DFT results

SbSeCl (space group C2/m) by HSE06+D3(BJ) -> volume of the unit cell 321.9 Å³, number of formula units Z 4